Simulation summary

According to r2SCAN, the barium yttrium iridium oxide Ba$_{3}$YIrO$_{6}$ in R-3c (at 600 K) has a lattice contribution to the thermal conductivity parallel to a of 2.3 W/mK, a lattice thermal conductivity κ$_{l}$ in the b direction of 2.3 W/mK and a κ$_{ph}$ ∥ c of 4.2 W/mK.
At the r2SCAN level, the Pd-Pt-In compound Pd$_{7}$Pt$_{2}$In$_{3}$ in Fmmm shows an interband ε$_{2}$ at 3 eV of 10 and an interband ε$_{2}$ at 5 eV of 5.4.
According to r²SCAN+U+rVV10, the rubidium lithium iron bromide RbLiFeBr$_{4}$ in I-4 has an iron site moment of 3.59 μB.
At the HSE06 level, InGa4P2As3 in R3m (-2.4% biaxial strain in the (0001) plane) shows a cell volume per atom of 22.1 Å³/atom.
At the r²SCAN+rVV10 level, TlSbCl$_{4}$ in P2$_{1}$/c shows a density of 4.61 g/cm3, a formation energy with respect to competing phases of 6 meV per atom and a crystal binding energy relative to isolated atoms of 2.86 eV per atom.
At the r2SCAN level, the barium nickel telluride BaNiTe$_{3}$ in P-1 shows an E$_{f}$ of -0.82 eV per atom.
According to r2SCAN, the sodium copper oxide Na$_{3}$CuO$_{2}$ in Ibam has a hull distance of 7 meV per atom, a crystal binding energy relative to isolated atoms of 3.37 eV per atom and a density of 3.39 g/cm3.
Measurements on TaON (P21/c) find a band gap of 2.5 eV. At the HSE06 level, beta-tantalum oxynitride in P2$_{1}$/c shows a computed bandgap energy of 3.13 eV.
At the r2SCAN level, the potassium lithium neptunium sulfide K$_{2}$LiNpS$_{4}$ in P2/m shows a mean net atomic charge of K from Bader analysis of 0.81 e, a mean net atomic charge of Li from Bader analysis of 0.91 e, a mean net atomic charge of Np from Bader analysis of 2.05 e and a mean net atomic charge of S from Bader analysis of -1.14 e.
According to r²SCAN+rVV10, the Ba-Bi compound BaBi$_{3}$ in C2/m has a shear modulus G of 17.2 GPa, a Young's modulus of 43.4 GPa, a Poisson's coefficient ν of 0.26, a density of 8.52 g/cm3, a B of 30.8 GPa and a universal anisotropy index A^U of 0.48.
At the HSE06 level, PdSbO$_{4}$ in Pnc2 shows a computed smallest direct gap of 1.03 eV.
At the HSE06 level, La$_{2}$O$_{2}$Te (lanthanum oxytelluride) in P-3m1 shows a computed bandgap energy of 2.02 eV.
At the r2SCAN level, interstitial C in Fe15Ir in Pm-3m shows an E$_{bind}$ (single C interstitial) of -0.64 eV, a lattice volume expansion due to a single carbon interstitial of 7.4 Å3 and a net spin moment change of the simulation cell after inserting one carbon atom of -2.04 μB.
According to r2SCAN, the Ca-Sc-Pd-Zn compound CaSc$_{2}$Pd$_{4}$Zn in R-3m has a CIELAB lightness L* of 71, an a* of -3, a b* of 4 and a metric chroma C*$_{ab}$ of 5.
At the HSE06 level, Hf-site Ta adjacent to Hf-site Sr in o-hafnia in Pca2$_{1}$ (remark: the host may rearrange around Sr_Hf–Ta_Hf(+2)) shows a spin magnetic moment in the +2 charge state of 1 μB.
At the r2SCAN level, the Fe-Ni-Cu compound FeNi$_{15}$Cu$_{4}$ in P4/mmm shows a magnetisation μ$_{0M}$ of 0.66 T and a spin polarization ratio at the Fermi level of -61 %.
According to r2SCAN, the lanthanum palladium platinum antimonide La$_{2}$Pd$_{2}$Pt$_{5}$Sb in P4/mbm has an unscreened Drude plasma frequency ħω_p of 2.36 eV, a smallest principal Drude plasma energy ħω_p of 2.29 eV, a lowest bulk plasmon energy of 11.69 eV, a solar absorptance α$_{s}$ (opaque) of 43 %, a visible light transmission (VLT) through a 10 nm film of 19 % and a bandwidth of hyperbolic dispersion of 0.00 eV.
At the r2SCAN level, Ga$_{4}$In$_{3}$Sb$_{3}$As$_{4}$ in R3m (at 6 GPa) shows a cell parameter a of 4.156 angstrom, a lattice parameter c of 71.70 angstrom, a density of 5.984 g/cm3, an avg. NN distance r$_{NN}$ of 2.500 angstrom, a distance from indium to the closest atom in its first coordination shell of 2.556 angstrom and a maximum first-shell bond length around indium of 2.751 angstrom.
According to Boltzmann transport at a constant relaxation time (r²SCAN's bands fitted to HSE06's, with spin-orbit coupling), PbSb$_{2}$Te$_{4}$ in R-3m (temperature: 600, bands: hse06, doping: 20) has an n-type Seebeck coefficient S (CRTA, n = 10²⁰ cm⁻³, T = 600 K) of -87 uV/K, an electron m*$_{cond}$ at n = 10²⁰ cm⁻³ and 600 K of 0.28 mₑ, an n-type N$_{v}$*K* at 600 K and a carrier density of 10²⁰ cm⁻³ of 1.3, an n-type PF_max (600 K, τ = 10 fs) of 46.0 μW/(cm K²), an n-type PF_max (best axis, 600 K, τ = 10 fs) of 64.9 μW/(cm K²) and a peak σS² along the most favorable axis relative to σS² along the least favorable axis at equal n-type doping (600 K) of 1.6.
According to r2SCAN, MgZn2-type Re$_{2}$Nd has a reflectivity for light of wavelength 450 nm of 58 %, a reflectivity for light of wavelength 550 nm of 62 %, a reflectivity for light of wavelength 633 nm of 63 % and a reflectivity for light of wavelength 650 nm of 63 %.
At the r2SCAN level, Be$_{3}$TeO$_{6}$ in R-3 shows a density of 3.77 g/cm3, a formation energy with respect to competing phases of 258 meV per atom and a crystal binding energy relative to isolated atoms of 5.03 eV per atom.
At the r2SCAN level, Y2NiP2 in P63/mmc shows an interband ε$_{2}$ at 0.5 eV of 8.2, an interband ε$_{2}$ at 0.75 eV of 5.4, an interband ε$_{2}$ at 1 eV of 12, an interband ε$_{2}$ at 1.25 eV of 19, an interband ε$_{2}$ at 1.5 eV of 13 and an interband ε$_{2}$ at 2 eV of 9.7.
According to r²SCAN+U, a (100) slab of Fe$_{2}$Cu$_{2}$Ge$_{4}$O$_{13}$ in P2$_{1}$/m (outermost layer O, subsurface a half layer of Ge, 2 O, a half layer of Ge, a half layer of Ge and Ge, from the bulk band edges) has a surface ionization energy of 7.29 eV.
According to PBEsol, NaGeH in P21/m has a min. optical phonon freq. at Γ (imag. as negative) of 111.7 cm^-1.
At the r2SCAN level, NaBS$_{2}$O$_{8}$ in P2/c shows a specific heat c$_{v}$ at 298 K of 0.787 J/g·K.
According to r2SCAN, Ag$_{2}$BaGeS$_{4}$ in I222 (remark: signs depend on the cell's orientation) has a linear electrooptic coefficient r52 (electronic only) of 1.17 pm/V, a linear electrooptic coefficient r41 (electronic only) of 1.23 pm/V and a linear electrooptic coefficient r63 (electronic only) of 1.05 pm/V.
At the r2SCAN level, Hf3Pt4Sb4 in I-42m shows a per-atom electron population of the occupied Hf(5d) states of 3.0, a centroid of the occupied Hf 5d PDOS (E$_{VBM}$ = 0) of -2.80 eV, a per-atom electron population of the occupied Pt(5d) states of 8.9, a centroid of the occupied Pt 5d PDOS (E$_{VBM}$ = 0) of -3.97 eV, a per-atom electron population of the occupied Sb(5s) states of 1.6 and a centroid of the occupied Sb 5s PDOS (E$_{VBM}$ = 0) of -9.78 eV.
At the HSE06 level, the magnesium molybdenum phosphide Mg$_{3}$MoP$_{4}$ in Pmn2$_{1}$ shows a cell volume per atom of 23.6 Å³/atom.
According to r2SCAN, a neutral Nd vacancy in NdHO in P4/nmm (site 4e at 0 0 0.5, Nd-rich) has a formation energy without structural relaxation of 13.33 eV and a change in total magnetic moment excluding 4f moments of 1 μB.
At the r2SCAN level, the lanthanum iridium boride LaIrB in P4$_{2}$/mmc shows a net spin moment of 0.00 μ_B/atom.
According to OFR2, a (110) slab of Y-Ru-Ni compound Y$_{5}$Ru$_{4}$Ni in P4/mmm (7.1 Å film) (remark: doubtful: it includes the strain energy of another functional's geometry) has a surface energy of 1.71 J/m2.
At the r²SCAN-L level, Ru5Ni in P-6m2 shows an average DOS within approximately ±0.2 eV of the Fermi level of 1.006 states/eV per atom.